First-principles data

Calculations on the (111) face of strontium dinitrate (Sr(NO3)2) (Pa-3) with DFT-r2SCAN yield a γ_surf of 0.3 J/m^2.
Calculations on the (11-1) face of GeC6As2H18Cl4 (P21/c) with r2SCAN+rVV10 yield a γ_surf of 0.1 J/m^2.
Calculations on the (110) face of ordered Ta0.5Nb0.5Mo (P4/mmm) (4.5 Å thick film) with DFT (LDA) (remark: doubtful: it includes the strain energy of another functional's geometry) yield a γ_surf of 3.0 J/m^2.
Calculations on the (010) face of Ta19Pt3Zn8 (Cm) with DFT-r2SCAN yield a γ_surf of 2.3 J/m^2.
Calculations on the (100) surface of YZrAs (I4/mmm) (8.1 Å film) with DFT-PBEsol yield a γ_surf of 1.6 J/m^2.
Calculations on the (100) surface of LaSc2Rh9 (C2/m) (4.2 Å film) with vdW-DF3-opt2 (remark: doubtful: it includes the strain energy of another functional's geometry) yield a γ_surf of 2.1 J/m^2.
Calculations on the (100) face of Bi2Fe2Ga2O9 (Pbam) (Bi termination above GaO) with r2SCAN+U yield a γ_surf of 0.9 J/m^2.
Calculations on the (21-31) surface of LaIrSn (P-62m) with DFT-r2SCAN yield a γ_surf of 1.1 J/m^2.
Calculations on the (100) face of BaNd2PtO5 (P4/mbm) (Nd termination above 2 O) with DFT-r2SCAN yield a γ_surf of 1.5 J/m^2.
Calculations on the (10-14) face of NdPaC2 (R-3m) with DFT-r2SCAN yield a γ_surf of 0.9 J/m^2.
Calculations on the (100) face of CrIr2Rh (Ama2) (8.5 Å thick film) with DFT-PBEsol (remark: doubtful) yield a γ_surf of 2.8 J/m^2.
With r2SCAN+rVV10, we obtain for the (101) surface of AgHg2InSe4 (I-42m) (remark: perhaps lowered by a distortion) a γ_surf of 0.3 J/m^2.
With DFT-r2SCAN, we obtain for the (110) surface of Zr2Ga3 (Fdd2) a γ_surf of 1.8 J/m^2.
With OFR2, we obtain for the (100) face of Ca2Cu2Sn (C2/c) (14.1 Å thick film) (remark: doubtful: it includes the strain energy of another functional's geometry) a γ_surf of 0.9 J/m^2.
With DFT-r2SCAN, we obtain for the (11-20) face of barium carbodiimide (BaCN2) (R-3c) (2 N termination above Ba2C2) a γ_surf of 0.2 J/m^2.
With DFT-r2SCAN, we obtain for the (211) face of ScFeRh2 (Fm-3m) a γ_surf of 2.0 J/m^2.
Calculations on the (110) surface of Sn3BiAs4 (Cmmm) (ending in half a plane of SnBi over 2 As) with r2SCAN+rVV10 yield a γ_surf of 0.7 J/m^2.
With DFT-r2SCAN, we obtain for the (0001) surface of Pt3InSn (R-3m) a γ_surf of 0.9 J/m^2.
With DFT-HSE06, we obtain for the (100) surface of CrRu2 (C2/m) (13.9 Å film) (remark: doubtful: it includes the strain energy of another functional's geometry) a γ_surf of 2.9 J/m^2.
With r2SCAN+rVV10, we obtain for the (331) face of ScNi2Ga (Fm-3m) (non-spin-polarized) a γ_surf of 1.9 J/m^2.
With DFT-r2SCAN, we obtain for the (111) face of Sr2CaSbO6 (P21/c) a γ_surf of 0.8 J/m^2.
Calculations on the (001) face of ordered Hf0.5Ti1.5N (Amm2) with r2SCAN+rVV10 yield a γ_surf of 2.7 J/m^2.
Calculations on the (10-11) surface of KTlO2 (R-3m) with DFT-r2SCAN yield a γ_surf of 0.6 J/m^2.
With r2SCAN+rVV10, we obtain for the (012) face of Cs2CdSnTe4 (Fddd) a γ_surf of 0.2 J/m^2.
Calculations on the (110) face of LaGa2Al2 (I4/mmm) with DFT-r2SCAN yield a γ_surf of 0.9 J/m^2.
With r2SCAN+rVV10, we obtain for the (10-1) face of BiSb3S6 (P21/m) a γ_surf of 0.3 J/m^2.
With DFT-r2SCAN, we obtain for the (010) face of La2MoN4 (P21/c) (N termination above La and LaN2) a γ_surf of 1.0 J/m^2.
Calculations on the (001) face of Y5Co5Ga (Cmcm) (a half-occupied layer of Ga termination above Co) with DFT-r2SCAN yield a γ_surf of 1.4 J/m^2.
With DFT-r2SCAN, we obtain for the (10-10) face of Sc4SbS3 (P63/mmc) (Sc2SbS2 termination above Sc4S2) a γ_surf of 1.1 J/m^2.
Calculations on the (001) face of niobium(IV) chloride (NbCl4) (C2/m) (2 Cl termination above Cl) with r2SCAN+rVV10 yield a γ_surf of 0.1 J/m^2.
With DFT-r2SCAN, we obtain for the (100) face of Ce3ZrO8 (P4/mmm) a γ_surf of 1.0 J/m^2.
Calculations on the (10-1) face of BaSc3Te6 (C2/m) with DFT-r2SCAN yield a γ_surf of 0.4 J/m^2.